* P63/mmc Zr3Al3C5(0001) on Fm-3m MgO(100): r2SCAN+rVV10 closest atomic contact across the interface 1.99 Å, interface dipole Δ 1.32 eV
* cubic HfW2(111) deposited on orthorhombic Ag2SeO4(001): r2SCAN+rVV10 closest atomic contact across the interface 1.92 Å, interface dipole Δ -1.67 eV